Computed values

Lu2MoO6 (110) [C2/c, No. 15] was studied in DFT (r2SCAN), where its surface energy per unit area equals 0.86 J/m². Within DFT (r2SCAN), CaFe2O4-type magnesium aluminate (001) (O-terminated, with O and Mg beneath) is found to have a surface energy per unit area of 1.22 J/m². In experiments on MgAl2O4 (spinel, Fd-3m), the mean surface energy is 1.8 J/m² (surface enthalpy, derived indirectly, oxide melt solution calorimetry). Within DFT (r2SCAN), the (010) surface of Mg3ZrB6O14 [Cm] is found to have a surface energy per unit area of 1.68 J/m². SrZn2 (11-20) [P63/mmc, No. 194] (d_slab = 8.7 Å) was studied in SevenNet-0 (machine-learned potential), where its surface energy per unit area equals 0.48 J/m². Within DFT (r2SCAN), the (11-20) surface of Mg2Zn3STe4 [R3m] (6.4 Å film) is found to have a surface energy per unit area of 0.38 J/m². Within DFT (PBEsol), the (001) surface of CaAg3Ga3 [P21/m] (8.9 Å film) is found to have a surface energy per unit area of 0.96 J/m². Within DFT (r2SCAN), Co3Ni2Ga (22-1) [C2/m, No. 12] is found to have a surface energy per unit area of 1.92 J/m². Zr36Ni11PbN12 (101) [Pmm2, No. 25] (non-spin-polarized) was studied in DFT (r2SCAN), where its surface energy per unit area equals 1.71 J/m².